Computed values

When TaWS$_{2}$Te$_{2}$ (P-6m2, No. 187) is calculated with rVV10, the elastic constant C44 is 13.11 GPa and the Poisson's ratio (Hill average) is 0.268.
When Ti$_{6}$CBi (R-3m, No. 166) is calculated with r²SCAN, the states at the Fermi level is 0.47 per eV per atom.